{"compound": "orthorhombic Rb₂Sb₄Zn₅", "space_group": "Cmcm, no. 63", "method": "r2SCAN+rVV10", "unit-cell volume (Z = 4) [Å³]": 1151, "volume per atom [Å³]": 26.17}
{"compound": "Bi12TiO20", "space_group": "I23", "method": "r2SCAN meta-GGA", "unit-cell volume (Z = 2) [Å³]": 1068, "volume per atom [Å³]": 16.18}
{"compound": "AcPdSi3", "space_group": "I4mm", "method": "r2SCAN meta-GGA", "unit-cell volume [Å³]": 193.1, "number of formula units Z": 2}
{"compound": "trigonal PtSe₆SnTi", "space_group": "P312, no. 149", "method": "DFT-LDA", "remark": "doubtful: it relaxed to a cell whose proportions differ from the given one's by over 8%", "unit-cell volume (9 atoms) [Å³]": 199.1, "volume per atom [Å³]": 22.12}
{"compound": "IrRh6Zn", "space_group": "P4/mmm", "method": "DFT (PBEsol)", "unit-cell volume [Å³]": 108.4, "number of atoms in the cell": 8}
{"compound": "monoclinic Fe₂O₅V", "space_group": "Cc, no. 9", "method": "r2SCAN+U", "unit-cell volume [Å³]": 330.9, "number of formula units Z": 4}
{"compound": "cubic PbTiO3", "space_group": "Pm-3m", "method": "RPBE", "unit-cell volume [Å³]": 63.87, "number of formula units Z": 1}
{"compound": "tetragonal BaGaMgSn₂", "space_group": "I-4m2, no. 119", "method": "HSE06 hybrid DFT", "unit-cell volume [Å³]": 286.8, "number of formula units Z": 2}